First-principles data

NaAuO2 (space group Cmcm) by r2SCAN+SOC -> undoped conductivity σ along lattice vector a divided by scattering time τ at 900 K 0.00041 ×10¹⁸ per Ω m s, σbb/τ at zero doping and T = 900 K 0.00091 ×10¹⁸ per Ω m s, conductivity-to-relaxation-time ratio (undoped, c direction, 900 K) 0.0022 ×10¹⁸ per Ω m s